Task: estimate the r²SCAN result for La₂Cu(SeO₃)₄ (P2₁/c).
Answer: energy separation to the next valence band of the same spin 0.47 eV

Task: estimate the r²SCAN result for NaBeCrS₃ (Cmcm).
Answer: energy separation to the next valence band of the same spin 0.00 eV

Task: estimate the r²SCAN+U result for K₃Cr(PO₄)₂ (C2/m).
Answer: energy separation to the next valence band of the same spin 0.06 eV

Q: What does r²SCAN give for Cs3RuF6 (C2/m)?
A: The energy separation to the next valence band of the same spin is 0.00 eV and the E_VBM − E_VBM(opposite spin) is 0.43 eV.